Calculated properties

compound, space group, theory, remark, net moment per formula unit [μB]
orthorhombic barium yttrium zinc oxide BaY₂ZnO₅, Pnma, r2SCAN+rVV10, -, 0.00
cubic mercury cadmium telluride Hg₃CdTe₄, P4̄3m, r2SCANh, -, 0.00
orthorhombic lanthanum tungsten boride LaWB₄, Pbam, PBEsol, -, 0.00
trigonal Mn₃Mg₃Se₄Te₂, P3m1, r2SCAN+rVV10, not the ground state, 15.0
rhombohedral intermetallic Co₂NiCu, R3̄m, r2SCAN, -, 4.34
orthorhombic diiron boride (Fe₂B), Fddd, r2SCAN, -, 4.7
rhombohedral manganese tantalum molybdenum oxide Mn₂TaMoO₆, R3, HSE06, -, 7.0
orthorhombic gallium aluminum nitride Ga₂AlN₃, Imm2, r2SCAN, -, 0.00
tetragonal potassium indium selenide KInSe₂, I4̄2d, HSEsol, -, 0.00
triclinic magnesium nickel rhodium oxide Mg₁₇Ni₁₈RhO₃₆, P1̄, r2SCAN+U, -, 0.00
triclinic calcium palladium iridium fluoride Ca₂PdIrF₈, P1̄, HSE06, -, 0.00
rhombohedral rubidium silver antimonide Rb₃Ag₃Sb₂, R3̄m, HSE06, -, 0.00
orthorhombic cobalt scandium zirconium oxide CoSc₂ZrO₆, Ibca, r2SCAN+U, -, 0.00
SnI3Cl3, P-1, r2SCAN+rVV10, -, 0.00
MnFe2Pt4Ni5, Pmm2, PBE, another spin order may be lower, 14.07
Fe2Co2Al, R-3m, PBEsol+SOC, -, 7.74
orthorhombic lithium nickel indium oxide Li₃Ni₂In₃O₈, F222, r2SCAN+U, -, 0.00
CdAl3Sb4, I-42m, r2SCAN, -, 0.00
tetragonal barium zirconium sulfide Ba₂ZrS₄, I4/mmm, PBE, -, 0.00
orthorhombic lithium titanium ruthenium oxide LiTiRuO₄, Imm2, r2SCAN, -, 0.00
rhombohedral potassium niobium vanadium oxide KNbV₂O₈, R3̄, PBE+U, -, 0.00
tetragonal barium calcium ruthenium oxide Ba₂CaRuO₆, I4/m, PBEsol, not the ground state, 1.91
Sr3In4Al2, Cm, r2SCAN, -, 0.00
monoclinic Li₂Si₃B₂O₁₀, C2, PBE0, -, 0.00
rhombohedral Ga₂₅CsGe₂₃Te₂₄, R3, r2SCAN+rVV10, -, 0.00
tetragonal neodymium cobalt silicide NdCoSi₃, I4mm, PBEsol+SOC, other calculations of this phase find no net moment, 3.22
monoclinic cesium actinium iodide CsAcI₄, P2/c, PBE, -, 0.00
orthorhombic barium europium nickel oxide BaEu₂NiO₅, Immm, HSE06, other calculations of this phase find no net moment, 14.00
Ba2SbVO6, Pm, revPBE, another spin order may be lower, 0.71
orthorhombic CoBaOS, Cmcm, r2SCAN, -, 0.00
monoclinic YRuO₆Cl, P2/m, r2SCAN+rVV10, the magnetic order is undecided, 1.00
hexagonal Hf₂B₂Bi, P6̄m2, r2SCAN, -, 0.00